Computed values

[r2SCAN+rVV10] Tl₃CsF₄ (P4/nmm, No. 129): cell volume V (Z = 2) = 355.0 Å³
[GGA-PBEsol] ZrMo2Si3C6 (P3m1): unit cell volume (Z = 1) = 143.2 Å³, volume per atom = 11.93 Å³
[r2SCAN+rVV10] Nb₂Zr₄Sc₄KC₉F₂ (R-3m, No. 166): unit cell volume (hexagonal axes) = 850.1 Å³, number of atoms in the cell = 66
[vdW-DF3-opt2] B₂AsN (P-4m2, No. 115): unit cell volume (4 atoms) = 38.50 Å³
[mBEEF] Rb3VO4 (P-43m): volume of the unit cell = 183.2 Å³, number of formula units Z = 1
[r²SCAN] Ga₃In₅NAs₇ (R3, No. 146): unit cell volume (hexagonal axes) = 1083 Å³, number of formula units Z = 3
[r2SCAN+rVV10] MgCdSe2 (Pna21): unit cell volume = 434.9 Å³, number of atoms in the cell = 16, volume per atom = 27.18 Å³
[GGA-PBEsol] AuCuGa2Te2Se2 (C2): unit cell volume = 406.0 Å³, number of atoms in the cell = 16
[GGA-PBEsol] Cr3Al4Ga4 (Cm): cell volume V = 300.8 Å³, number of formula units Z = 2, volume per atom = 13.67 Å³
[r²SCAN] MoPt2-type Pt₂V (Immm, No. 71): cell volume = 87.30 Å³, number of atoms in the cell = 6
[PET-OMat-S (machine-learned potential)] InNb₂ (I4/mmm, No. 139): unit cell volume = 117.7 Å³, number of formula units Z = 2, volume per atom = 19.61 Å³
[GGA-PBEsol] InBP₂ (P3m1, No. 156): unit cell volume = 70.76 Å³, number of atoms in the cell = 4